We ran DFT-LDA on B4OsPu (space group Cmmm) (remark: not the ground state) and found that its unit-cell volume (Z = 4) is 235.0 Å³.
We ran r2SCAN+U on Li2MnZrO4 (space group I-4m2) and found that its unit-cell volume is 167.4 Å³, its number of formula units Z is 2 and its volume per atom is 10.46 Å³.